Computed values

CaHf(AsO4)2 (I-4m2) / DFT-r2SCAN / Hf 5d orbital occupancy per atom 1.6 / occupied Hf 5d band center relative to the valence band maximum -3.33 eV / As 4s orbital occupancy per atom 0.5 / occupied As 4s band center relative to the valence band maximum -8.12 eV / As 4p orbital occupancy per atom 1.2 / occupied As 4p band center relative to the valence band maximum -4.54 eV
PrBi (P4/mmm) / r2SCAN+rVV10 / density of states at the Fermi level 0.28 per eV per atom